Computed values

| Formula | Symmetry | Theory | Remark | ΔH_mix relative to MgZrPd₂ (P63/mmc) and MgZrPt₂ (P63/mmc) [meV per atom] |
|---|---|---|---|---|
| monoclinic Mg4 Pd3 Pt5 Zr4 | Cm | DFT (LDA) | doubtful: it includes the strain energy of another functional's geometry | -14.86 |